Simulation summary

α-gallium germanium telluride
functional: r2SCAN and r2SCAN+rVV10
highest polar longitudinal optical phonon frequency: 276 1/cm

Ca3CoMnO6 in C2/c
functional: r2SCAN+U
paramagnetic Curie–Weiss temperature: -40 K

FeSi-type GeRu, -0.75% [001] uniaxial strain
functional: LDA
photon energy at which the absorption coefficient reaches 10 μm⁻¹: 0.296 eV
power reflection coefficient at 589 nm: 54.98 %
n at 589 nm: 4.545
absorption index k at 589 nm: 3.104
n at 193 nm: 2.596
absorption index k at 193 nm: 2.866

CaPdN in P42/mmc
functional: r²SCAN
incompressibility: 104 GPa

Pt0.25Ni0.75Te2 in P-3m1, random alloy
functional: r2SCAN+rVV10
alloy mixing energy E_mix: 6.6 meV/atom
regular-solution interaction parameter: 0.105 eV per shared site
ρ: 8.27 g/cm^3
relative excess volume V^E/V_Vegard: 0.4 %

F6GaV in R-3, T = 600 K
functional: r2SCAN+U
κ_L: 4.8 W/(m·K)
lattice thermal conductivity κ_l in the absence of isotopic disorder: 4.8 W/(m·K)
lattice thermal conductivity at a grain size of 100 nm: 4.2 W/(m·K)
lattice contribution to the thermal diffusivity: 1.5 mm²/s
isochoric volumetric heat capacity: 3.26 MJ/(m³ K)
heat-capacity-weighted anharmonic phonon linewidth as a percentage of frequency: 5.1

Ba3Nb4O15Sr2 in P3m1
functional: TASK
calculated E_g^dir: 3.770 eV

Al5Cu2Zr in I4/mmm
functional: r²SCAN
calculated energy gap: 0.0 eV

AlGaO6Te in P42nm
functional: r²SCAN
average LO phonon energy: 84 meV

Ba7Ge9In4 in Fmm2
functional: r²SCAN
plasma frequency ω_p: 1.48 eV
√⟨v_F²⟩: 2.23 ×10⁵ m/s
bulk resistivity × electron mean free path: 58.1 ×10⁻¹⁶ Ω m²
smallest principal plasma frequency: 1.07 eV
maximum plasma frequency: 2.08 eV
best-axis ρλ: 33.8 ×10⁻¹⁶ Ω m²

PtSn4 in Ccce
functional: r²SCAN
density of states at the Fermi energy including spin-orbit interaction: 0.27 per eV per atom

GaMnNi2 in I4/mmm
functional: r²SCAN
average Bader charge of Ni: -0.42 e
average Bader charge of Mn: 0.64 e
average Bader charge of Ga: 0.19 e

GaN6Ta3 in Cmc21
functional: r2SCANh
remark: without LO-TO splitting
ω_max(Γ): 844 1/cm

AuCo2FeN in P4/mmm
functional: r²SCAN
CIE L*: 76
CIE a*: 0.00
CIELAB b*: 2
CIELAB chroma: 2

Au7PtZn4 in P-1
functional: r²SCAN
cell volume per atom: 17 Å³/atom

Na6O6Se in R-3
functional: r²SCAN
E(VB) − E(VB−1): 0.00 eV